Calculated properties

| Formula | Space group | Method | Energy of formation [eV per atom] |
|---|---|---|---|
| rhombohedral Na6TiCl8 | R-3m | r2SCAN+U | -2.04 |